Calculated properties

| Compound | Symmetry | System | Theory | Remark | Result |
|---|---|---|---|---|---|
| BaLaPt10 | Pmmm | - | DFT-r2SCAN | - | 450 nm reflectance 59 %; 550 nm reflectance 64 %; 633 nm reflectance 62 %; 650 nm reflectance 62 % |
| beta-gallium oxide | - | Mg(Ga)–Mg(Ga) complex | DFT-HSE06 | shallow levels aren't counted | maximum stable defect charge q 1 e; min. stable charge state -2 e |
| Mg2ZrAl | P4/mmm | - | DFT-r2SCAN | - | L* 77; a* 3; color parameter b* 4; CIELAB chroma C* 5 |
| Dy3NiAlS7 | P63 | at 300 K | DFT-r2SCAN | - | wavenumber below which vibrational modes carry 50% of the heat current 36 cm⁻¹; wavenumber below which vibrational modes carry 90% of the heat current 82 cm⁻¹ |
| EuMn2P2 | P-3m1 | - | DFT-HSE06 | doubtful; without LO-TO splitting | highest phonon wavenumber at q = 0 (without LO–TO splitting) 273 cm⁻¹ |
| K2PdBrF3 | Amm2 | - | DFT-r2SCAN | - | electron density-of-states effective mass 2.3 mₑ; effective density of states at the conduction band edge at 300 K 8.6e+19 cm^-3; CB1–CB2 separation 3.53 eV; hole mass 1.8 mₑ; mh* (DOS) 6.7 mₑ; valence band effective density of states Nv at 300 K 4.4e+20 cm^-3 |
| CsRu2As2 | I4/mmm | - | DFT-r2SCAN | - | Fermi-level DOS projected onto Ru 4d orbitals (per eV per Ru atom) 1.03; Fermi-level DOS projected onto As 4s orbitals (per eV per As atom) 0.029; Fermi-level DOS projected onto As 4p orbitals (per eV per As atom) 0.25 |
| Zr2ON2 | P1 | - | DFT-r2SCAN | - | conduction-band effective mass 0.71 mₑ |
| La3YO6 | R-3 | N(O), site 18f at 0.03 0.21 0.41 | r2SCAN with HSE06 band edges | - | (2+/0) thermodynamic transition level above the valence band edge 1.57 eV; (2+/0) thermodynamic transition level below the conduction band edge 3.81 eV; acceptor ionization energy (0/-) 2.27 eV; (0/-) thermodynamic transition level below the conduction band edge 3.11 eV |
| BaAg2MnO6 | P21 | - | DFT-r2SCAN | - | ρ 5.58 g/cc; energy relative to the most stable decomposition products 35 meV/atom; cohesive energy Ec 4.16 eV per atom; D(EF) 0.22 per eV per atom |
| LaGd3Cr4O12 | Pm | - | r2SCAN+U | - | calculated Eg^dir 2.96 eV |
| Ca2NiZn | R3m | - | r2SCAN+rVV10 | - | formation enthalpy -0.16 eV per atom |